DFT results

Sn6TeSe2S3 (C2/m); r2SCAN+rVV10; states at the Fermi level per eV per atom of its element (Sn 5s): 0.011; states at the Fermi level per eV per atom of its element (Sn 5p): 0.029; states at the Fermi level per eV per atom of its element (Te 5s): 0.005; states at the Fermi level per eV per atom of its element (Te 5p): 0.029; states at the Fermi level per eV per atom of its element (Se 4p): 0.014; states at the Fermi level per eV per atom of its element (S 3p): 0.017
Cs5NpSe6 (C2/m); r2SCAN+rVV10; states at the Fermi level per eV per atom of its element (Np 6d): 0.008; states at the Fermi level per eV per atom of its element (Np 5f): 0.038; states at the Fermi level per eV per atom of its element (Se 4p): 1.50
PuSn3 (Pm-3m); r2SCAN meta-GGA; states at the Fermi level per eV per atom of its element (Pu 6d): 0.32; states at the Fermi level per eV per atom of its element (Pu 5f): 2.32; states at the Fermi level per eV per atom of its element (Sn 5s): 0.056; states at the Fermi level per eV per atom of its element (Sn 5p): 0.28
Ba2Au6ZnSi (Fm-3m); r2SCAN meta-GGA; states at the Fermi level per eV per atom of its element (Ba 5d): 0.38; states at the Fermi level per eV per atom of its element (Au 5d): 0.042; states at the Fermi level per eV per atom of its element (Zn 3d): 0.010; states at the Fermi level per eV per atom of its element (Si 3p): 0.40
Sr3Zn4Ge4 (Immm); r2SCAN meta-GGA; states at the Fermi level per eV per atom of its element (Sr 4d): 0.41; states at the Fermi level per eV per atom of its element (Zn 3d): 0.009; states at the Fermi level per eV per atom of its element (Ge 4s): 0.008; states at the Fermi level per eV per atom of its element (Ge 4p): 0.25
TiNiP (P-62m); r2SCAN meta-GGA; states at the Fermi level per eV per atom of its element (Ti 3d): 1.15; states at the Fermi level per eV per atom of its element (Ni 3d): 0.38; states at the Fermi level per eV per atom of its element (P 3p): 0.064
Ba2PdGa5 (Cmcm); r2SCAN meta-GGA; states at the Fermi level per eV per atom of its element (Ba 5d): 0.27; states at the Fermi level per eV per atom of its element (Pd 4d): 0.15; states at the Fermi level per eV per atom of its element (Ga 4s): 0.033; states at the Fermi level per eV per atom of its element (Ga 4p): 0.29
Sc4PtCu3 (R-3m); r2SCAN meta-GGA; states at the Fermi level per eV per atom of its element (Sc 3d): 0.72; states at the Fermi level per eV per atom of its element (Pt 5d): 0.13; states at the Fermi level per eV per atom of its element (Cu 3d): 0.12
YCu8Zn4 (I4/mmm); r2SCAN meta-GGA; states at the Fermi level per eV per atom of its element (Y 4d): 0.94; states at the Fermi level per eV per atom of its element (Cu 3d): 0.086; states at the Fermi level per eV per atom of its element (Zn 3d): 0.010
DyNi4Cd (F-43m); r2SCAN meta-GGA; states at the Fermi level per eV per atom of its element (Dy 5d): 0.16; states at the Fermi level per eV per atom of its element (Ni 3d): 0.61; states at the Fermi level per eV per atom of its element (Cd 4d): 0.004
HfMn4Al8 (I4/mmm); r2SCAN meta-GGA; states at the Fermi level per eV per atom of its element (Hf 5d): 0.50; states at the Fermi level per eV per atom of its element (Mn 3d): 0.89; states at the Fermi level per eV per atom of its element (Al 3p): 0.18
Cu3In2Cr4Se12 (C2/m); r2SCAN meta-GGA; states at the Fermi level per eV per atom of its element (Cu 3d): 0.63; states at the Fermi level per eV per atom of its element (In 5s): 0.006; states at the Fermi level per eV per atom of its element (In 5p): 0.055; states at the Fermi level per eV per atom of its element (Cr 3d): 0.25; states at the Fermi level per eV per atom of its element (Se 4p): 0.63
YCr2Si2C (P4/mmm); r2SCAN meta-GGA; states at the Fermi level per eV per atom of its element (Y 4d): 0.54; states at the Fermi level per eV per atom of its element (Cr 3d): 0.72; states at the Fermi level per eV per atom of its element (Si 3p): 0.14; states at the Fermi level per eV per atom of its element (C 2p): 0.15
TiWB (Fmmm); r2SCAN meta-GGA; states at the Fermi level per eV per atom of its element (Ti 3d): 0.94; states at the Fermi level per eV per atom of its element (W 5d): 0.63; states at the Fermi level per eV per atom of its element (B 2p): 0.090
CrNiGe (P-62m); r2SCAN meta-GGA; states at the Fermi level per eV per atom of its element (Cr 3d): 0.47; states at the Fermi level per eV per atom of its element (Ni 3d): 0.31; states at the Fermi level per eV per atom of its element (Ge 4s): 0.030; states at the Fermi level per eV per atom of its element (Ge 4p): 0.21
Sc7BiP5 (Cmcm); r2SCAN meta-GGA; states at the Fermi level per eV per atom of its element (Sc 3d): 0.45; states at the Fermi level per eV per atom of its element (Bi 6s): 0.003; states at the Fermi level per eV per atom of its element (Bi 6p): 0.085; states at the Fermi level per eV per atom of its element (P 3p): 0.045
Ru2IrGa3 (P4/mmm); r2SCAN meta-GGA; states at the Fermi level per eV per atom of its element (Ru 4d): 1.34; states at the Fermi level per eV per atom of its element (Ir 5d): 0.34; states at the Fermi level per eV per atom of its element (Ga 4s): 0.015; states at the Fermi level per eV per atom of its element (Ga 4p): 0.11
Cr2MnAuN (Pmm2); r2SCAN meta-GGA; states at the Fermi level per eV per atom of its element (Cr 3d): 0.30; states at the Fermi level per eV per atom of its element (Mn 3d): 0.23; states at the Fermi level per eV per atom of its element (Au 5d): 0.048; states at the Fermi level per eV per atom of its element (N 2p): 0.043
RbHg2F8 (C2/m); r2SCAN+rVV10; states at the Fermi level per eV per atom of its element (Hg 5d): 1.35; states at the Fermi level per eV per atom of its element (F 2p): 0.70
La2MnNi3P4 (P-4m2); r2SCAN meta-GGA; states at the Fermi level per eV per atom of its element (La 5d): 0.20; states at the Fermi level per eV per atom of its element (La 4f): 0.064; states at the Fermi level per eV per atom of its element (Mn 3d): 0.44; states at the Fermi level per eV per atom of its element (Ni 3d): 0.44; states at the Fermi level per eV per atom of its element (P 3p): 0.20
Zr6In2ON (I4/mmm); r2SCAN meta-GGA; states at the Fermi level per eV per atom of its element (Zr 4d): 1.14; states at the Fermi level per eV per atom of its element (In 5s): 0.042; states at the Fermi level per eV per atom of its element (In 5p): 0.35; states at the Fermi level per eV per atom of its element (O 2p): 0.19; states at the Fermi level per eV per atom of its element (N 2p): 0.12
V6ZnAl5 (Immm); r2SCAN meta-GGA; states at the Fermi level per eV per atom of its element (V 3d): 0.37; states at the Fermi level per eV per atom of its element (Zn 3d): 0.009; states at the Fermi level per eV per atom of its element (Al 3p): 0.097
Sr2La4Mg2RuO12 (I4/mmm); r2SCAN meta-GGA; states at the Fermi level per eV per atom of its element (Sr 4d): 0.019; states at the Fermi level per eV per atom of its element (La 5d): 0.003; states at the Fermi level per eV per atom of its element (La 4f): 0.001; states at the Fermi level per eV per atom of its element (Ru 4d): 0.86; states at the Fermi level per eV per atom of its element (O 2p): 0.032
SiB6 (R-3m); r2SCAN meta-GGA; states at the Fermi level per eV per atom of its element (Si 3p): 0.52; states at the Fermi level per eV per atom of its element (B 2p): 0.16